When zinc-blende Sn0.5Si0.5 is calculated with PET-OMAD-S (machine-learned potential), the unit cell volume is 215.3 Å³, the number of atoms in the cell is 8 and the volume per atom is 26.91 Å³. We ran hybrid DFT (HSE06) on monoclinic Mg3Zn3S2Te3Se (Cm) and found that its unit cell volume (Z = 2) is 638.4 Å³ and its volume per atom is 26.60 Å³.